Simulation summary

At the r²SCAN level, GaV₄N₂S (space group #187) shows an electrons per atom (filled shells, Ga 4s) of 1.2, a band centre from the Fermi level (filled shells, Ga 4s) of -6.37 eV, an electrons per atom (filled shells, Ga 4p) of 2.3, a band centre from the Fermi level (filled shells, Ga 4p) of -2.97 eV, an electrons per atom (filled shells, V 3d) of 3.7 and a band centre from the Fermi level (filled shells, V 3d) of -2.52 eV.

At the r²SCAN level, Mg₂Rh₄AlGe (space group #123) shows an electrons per atom (filled shells, Rh 4d) of 8.6, a band centre from the Fermi level (filled shells, Rh 4d) of -2.70 eV, an electrons per atom (filled shells, Al 3p) of 2.3, a band centre from the Fermi level (filled shells, Al 3p) of -3.72 eV, an electrons per atom (filled shells, Ge 4s) of 1.4 and a band centre from the Fermi level (filled shells, Ge 4s) of -9.85 eV.